We ran MACE-MPA-0+D3(BJ) (machine-learned potential) on rhombohedral Cd1 S1 Se1 Zn1 [R3m, rhombohedral] and found that its unit cell volume (hexagonal axes) is 288.4 Å³, its number of formula units Z is 3 and its volume per atom is 24.04 Å³.
We ran SevenNet-l3i5 (machine-learned potential) on rhombohedral Co3 Pu1 [R-3m, rhombohedral] and found that its unit cell volume (hexagonal axes) is 473.2 Å³ and its number of formula units Z is 9.
When monoclinic Co1 Fe4 [C2/m, monoclinic] is calculated with PBEsol (remark: doubtful), the unit cell volume is 99.82 Å³ and the number of atoms in the cell is 10.
When trigonal S1 Se1 Te1 Zn3 [P3m1, trigonal] is calculated with r²SCAN, the unit cell volume is 116.7 Å³ and the number of atoms in the cell is 6.
When rhombohedral Pt4 Y3 [R-3, rhombohedral] is calculated with PET-OMat-S (machine-learned potential), the unit cell volume (hexagonal axes, Z = 6) is 872.3 Å³.
When monoclinic In1 O3 Sc1 [C2/m, monoclinic] is calculated with SevenNet-0 (machine-learned potential), the unit cell volume (Z = 4) is 261.3 Å³.
We ran PET-OMAD-S (machine-learned potential) on orthorhombic Si2 Ti1 Zr1 [Cmmm, orthorhombic] and found that its unit cell volume is 127.0 Å³, its number of formula units Z is 2 and its volume per atom is 15.87 Å³.
When monoclinic In3 Li3 Ni4 Pb1 Ti1 Zr3 [Cm, monoclinic] is calculated with HSE06, the unit cell volume (Z = 2) is 483.0 Å³ and the volume per atom is 16.10 Å³.
When rhombohedral Pb1 S1 Sn1 Te1 [R3m, rhombohedral] is calculated with PBEsol, the unit cell volume (hexagonal axes) is 338.5 Å³, the number of atoms in the cell is 12 and the volume per atom is 28.21 Å³.
We ran HSE06+D3 on monoclinic Al1 Bi1 Se3 [P21/c, monoclinic] and found that its unit cell volume (Z = 4) is 523.0 Å³.
When monoclinic Ga1 In1 O3 [C2/m, monoclinic] is calculated with PBEsol, the unit cell volume (20 atoms) is 231.7 Å³.
We ran PBE on hexagonal tungsten trioxide [P6/mmm, hexagonal] and found that its unit cell volume is 184.6 Å³ and its number of atoms in the cell is 12.
We ran PBEsol on rhombohedral Cr1 Mo3 Ru2 [R-3m, rhombohedral] and found that its unit cell volume (hexagonal axes, Z = 3) is 258.8 Å³.
When cubic cesium hexachlorogermanate (Cs2GeCl6) [Fm-3m, cubic] is calculated with PET-OMAD-S (machine-learned potential), the unit cell volume (Z = 4) is 1064 Å³.
When triclinic Br3 K2 Rb1 [P1, triclinic] is calculated with r²SCAN, the unit cell volume is 456.8 Å³, the number of atoms in the cell is 12 and the volume per atom is 38.07 Å³.
When beta-Y2NCl3 is calculated with r²SCAN, the unit cell volume (Z = 4) is 552.2 Å³ and the volume per atom is 23.01 Å³.
When Co3Pd [P-6m2] is calculated with PBEsol, the unit cell volume (Z = 1) is 46.43 Å³.
When rhombohedral Be5 Zn1 Zr3 [R32, rhombohedral] is calculated with r²SCAN, the unit cell volume (hexagonal axes) is 384.2 Å³ and the number of formula units Z is 3.
We ran r²SCAN on rhombohedral As2 Au3 H3 La3 Sb1 [R3, rhombohedral] and found that its unit cell volume (hexagonal axes) is 705.3 Å³ and its number of atoms in the cell is 36.
When tetragonal ordered Na0.5Li0.5CaTlSn [P-4m2, tetragonal] is calculated with PET-MAD-S 1.6 (machine-learned potential), the unit cell volume (8 atoms) is 210.3 Å³.
We ran HSE06 on CoPSe [P21/c] and found that its unit cell volume is 176.1 Å³, its number of atoms in the cell is 12 and its volume per atom is 14.67 Å³.
We ran LDA on trigonal In2 S1 Se1 [P-3m1, trigonal] and found that its unit cell volume is 214.0 Å³ and its number of formula units Z is 2.
We ran MACE-MPA-0+D3(BJ) (machine-learned potential) on anatase HfO2 [I41/amd] and found that its unit cell volume (12 atoms) is 168.6 Å³ and its volume per atom is 14.05 Å³.
When tetragonal Cd1 Mg2 Se4 Zn1 [P4mm, tetragonal] is calculated with RPBE+D3+U, the unit cell volume is 167.7 Å³, the number of formula units Z is 1 and the volume per atom is 20.96 Å³.
When monoclinic Li3 Ni2 O6 Ru1 [C2, monoclinic] is calculated with r2SCAN+U, the unit cell volume is 213.8 Å³ and the number of atoms in the cell is 24.
When tetragonal As1 Ca1 Fe2 P1 [I4mm, tetragonal] is calculated with LAK, the unit cell volume (Z = 2) is 155.6 Å³.
We ran rVV10 on monoclinic Hf1 S2 Se2 Te2 Zr2 [Cm, monoclinic] and found that its unit cell volume is 493.5 Å³ and its number of atoms in the cell is 18.
We ran r2SCAN+rVV10 on triclinic Ga2 Ge1 Te4 [P1, triclinic] and found that its unit cell volume is 218.0 Å³ and its number of atoms in the cell is 7.
We ran r²SCAN on orthorhombic Fe5 Mo1 Ti6 [Immm, orthorhombic] and found that its unit cell volume is 327.6 Å³ and its number of formula units Z is 2.
We ran r²SCAN on GeSiAs2 [Cm] and found that its unit cell volume (24 atoms) is 655.4 Å³.
We ran rVV10 on triclinic C14H4Br10 [P-1, triclinic] and found that its unit cell volume (28 atoms) is 478.6 Å³.
When Ag5(PO4)Se [P4/nmm] is calculated with r2SCAN+rVV10, the unit cell volume (Z = 2) is 336.8 Å³.